Calculated properties

We ran MACE-MPA-0 (machine-learned potential) on B2AlP2As in P3m1 (remark: doubtful: it relaxed to a cell whose proportions differ from the given one's by over 8%) and found that its cell volume (6 atoms) is 87.35 Å³.
When NaCuV2O6 in Immm is calculated with DFT (r2SCAN), the cell volume (Z = 4) is 382.0 Å³.
When Mg₃MnNi₂ in P4/mmm is calculated with MACE-MPA-0 (machine-learned potential) (remark: not the ground state), the cell volume (Z = 1) is 91.95 Å³.
We ran r2SCAN+D3(BJ) on CuF₁₂V₂ in P-1 and found that its cell volume is 183.9 Å³ and its number of formula units Z is 1.